First-principles data

crystal & space group & method & result \\
\hline
Sr2ZrTiO6 & Pmm2 & PBE & unit-cell volume 136.3 Å³; number of atoms in the cell 10 \\
ZnGa2Se4 & P-42m & r2SCAN & unit-cell volume (Z = 1) 168.0 Å³; volume per atom 24.00 Å³ \\
CuMg₂Pt₃ & P-3m1, no. 164 & HSEsol & unit-cell volume (6 atoms) 88.80 Å³ \\
La₄HF₃Cl₈ & Imm2, no. 44 & r2SCAN+D3(BJ) & unit-cell volume (32 atoms) 761.8 Å³ \\